We ran SCAN+rVV10 on the (100) surface of BiGaO3 (space group Pnma) (8.4 Å film) (remark: doubtful: it includes the strain energy of another functional's geometry) and found that its surface energy is 1.1 J/m².

We ran r2SCAN on magnesium hafnate (10-14) (space group No. 161) (remark: may be polar) and found that its surface energy is 1.9 J/m².

When Sr2Pd4As3 (100) (space group No. 119) (8.5-Å-thick slab) is calculated with SCAN+rVV10 (remark: doubtful: it includes the strain energy of another functional's geometry), the surface energy is 1.2 J/m².

We ran r2SCAN on ordered GaAs0.875P0.125 (331) (space group No. 216) (remark: may be polar) and found that its surface energy is 0.9 J/m².

We ran r2SCAN+rVV10 on K2WO3 (001) (space group No. 71) and found that its surface energy is 0.3 J/m².

When BaRhPdBi2 (103) (space group No. 11) is calculated with r2SCAN+rVV10, the surface energy is 0.9 J/m².

When Y3Ge2 (100) (space group No. 127) (11.3-Å-thick slab) is calculated with HSE06 (remark: doubtful: it includes the strain energy of another functional's geometry), the surface energy is 1.3 J/m².

We ran PET-MAD-S 1.6 (machine-learned potential) on Ti2Ta4Nb (010) (space group No. 2) (18.3-Å-thick slab) and found that its surface energy is 2.6 J/m².

We ran HSE06 on Cu2CdGeSTe3 (010) (space group No. 8) (12.7-Å-thick slab) and found that its surface energy is 0.4 J/m².

We ran LDA on SnHgS2 (11-20) (space group No. 164) (9.1-Å-thick slab) (remark: doubtful: it includes the strain energy of another functional's geometry) and found that its surface energy is 0.5 J/m².

When Ca3VN3 (110) (space group No. 63) (Ca-terminated, with N and Ca beneath) is calculated with r2SCAN, the surface energy is 1.4 J/m².

When ordered Ga0.875Al0.125As (331) (space group No. 216) is calculated with r2SCAN (remark: may be polar), the surface energy is 0.9 J/m².